compound, system, theory, remark, charge-state +2 formation energy (EF at the VB maximum) [eV], charge-state +1 formation energy (EF at the VB maximum) [eV], charge-state 0 formation energy (EF at the VB maximum) [eV], charge-state -1 formation energy (EF at the VB maximum) [eV], charge-state -2 formation energy (EF at the VB maximum) [eV], charge-state -3 formation energy (EF at the VB maximum) [eV]
arsenopyrite FeAsS, "point defect V_Fe, at the defect's most favorable μ limit", r2SCAN with HSE06 band edges, further charges may be stable, 2.16, 1.98, 2.71, 3.60, 4.95, 6.45